r2SCAN meta-GGA run on Tb3Rh3Ga8 [Immm, orthorhombic] finished: real dielectric function ε1(633 nm) = 2.5, ε2 at 633 nm = 22
r2SCAN meta-GGA run on ScMgHf2 [P4mm, tetragonal] finished: magnitude of the spin contribution to the scandium magnetic moment in the presence of SOC = 0.35 μ_B
MS-PBEl run on YScIn2N4 [P4/mmm, tetragonal], under biaxial strain of +3.6% in the (001) plane finished: mean atomic volume = 14 Å3/atom
r2SCAN meta-GGA run on amorphous Co63Ni23Nb14 (remark: a learned potential made the glass) finished: harmonic heat capacity at 100 K = 0.224 J/(g K), harmonic heat capacity at 150 K = 0.297 J/(g K), harmonic heat capacity at 200 K = 0.333 J/(g K), harmonic heat capacity at 250 K = 0.352 J/(g K), harmonic heat capacity at 300 K = 0.363 J/(g K), harmonic heat capacity at 400 K = 0.375 J/(g K)
r2SCAN meta-GGA run on Hf4C3N [R-3m, rhombohedral] finished: formation energy = -1.3 eV atom⁻¹
r2SCAN+rVV10 run on ScInS3 [P21/m, monoclinic] finished: energy above the ground-state hull = 77 meV per atom, cohesive energy (E_coh) = 4.63 eV atom⁻¹, density ρ = 3.47 g/cc
HSE06+SOC run on LaMoN3 [R3c, rhombohedral], hole-type charge carriers finished: highest power factor normalised by the relaxation time at 300 K = 15 ×10¹⁰ W/(m K² s), highest power factor normalised by the relaxation time at 600 K = 47 ×10¹⁰ W/(m K² s), highest power factor normalised by the relaxation time at 900 K = 71 ×10¹⁰ W/(m K² s)
r2SCAN+rVV10 with HSE06 band edges run on Ta(110)/CaZrO3(001) (orthorhombic perovskite type) finished: Schottky barrier Φn = 1.45 eV